DFT results

Compound & Theory & Remark & Result \\
\hline
elpasolite ScNaCs$_{2}$F$_{6}$ & r2SCAN & The zero-point shift is larger than 1.5 eV, far beyond any that we have tested, so it's doubtful & temperature coefficient of the band gap at 300 K -2.86 meV/K; zero-point renormalisation (ZPR) of E$_{g}$ -1571 meV; band gap renormalization at 300 K -2048 meV; change in band gap from 0 to 300 K -477 meV; average electronic permittivity ε$_{el}$ 2.30 \\
beta-YF$_{3}$ & r2SCAN & - & explicit (electron-phonon) part of the temperature derivative of the energy gap at 300 K -1.88 meV/K; explicit (electron-phonon) part of the zero-point shift of E$_{g}$ -1101 meV; vibrational correction to the static bandgap at 300 K without lattice expansion -1423 meV \\